Calculated properties

Formula, Space group, Method, Remark, Result
K2NiF4-type Ba2RuO4, I4/mmm, MACE-MPA-0 (machine-learned potential), -, unit cell volume (Z = 2) 222.7 Å³
GdAuZn2Ga, I-4m2, DFT-PBEsol, -, cell volume (Z = 2) 183.7 Å³; volume per atom 18.37 Å³
HfF3, Pm-3m, r2SCAN+rVV10, -, volume of the unit cell (4 atoms) 71.84 Å³
ScAgGa, P-6m2, AM05, -, cell volume V (3 atoms) 53.99 Å³
InGa3As3Sb, Pmm2, DFT-PBE, -, unit-cell volume 213.1 Å³; number of formula units Z 1
Sc2TiVO6, R3, DFT-PBEsol, not the ground state, unit cell volume (hexagonal axes) 321.7 Å³; number of atoms in the cell 30; volume per atom 10.72 Å³
HfZrNiS4, Cm, TPSSh, -, unit-cell volume 265.9 Å³; number of formula units Z 2
SrCaMgTe3, C2/c, DFT (LDA), -, volume of the unit cell (Z = 4) 722.8 Å³; volume per atom 30.12 Å³
RbBe2BO3F2, R32, DFT-PBEsol, -, volume of the unit cell (hexagonal axes) 339.4 Å³; number of atoms in the cell 27
BaPdSi, P213, DFT-r2SCAN, -, unit-cell volume (12 atoms) 301.2 Å³
Sr2RuTaO6, P4/mmm, DFT-r2SCAN, -, unit cell volume 128.0 Å³; number of formula units Z 1
TiFe3Co4, Im-3m, DFT-r2SCAN, -, conventional cell volume (16 atoms) 189.3 Å³